DFT results

| compound | space group | functional | electrons outside the atoms per formula unit |
|---|---|---|---|
| Rb6LuS4 | P6_3mc | r2SCAN+rVV10 | 0.25 |
| La5Ge3 | P63/mcm | r2SCAN | 0.21 |